We ran r2SCAN meta-GGA on LaRuGe<sub>3</sub> (I4mm) and found that its interband ε2 (3 eV) is 14 and its interband ε2 (5 eV) is 11.

We ran r2SCAN meta-GGA on CaYRh2 (P4/mmm) (remark: metallic, and in good metals electrons carry most of the heat) and found that its electronic thermal conductivity by Wiedemann Franz at 300 K is 190 W/(m K), its bulk over shear modulus is 2.44, its longitudinal sound speed is 4.44 km/s, its transverse sound speed is 2.29 km/s, its mean sound speed is 2.56 km/s, its Debye temperature is 282 K and its minimum lattice thermal conductivity is 0.68 W/(m K).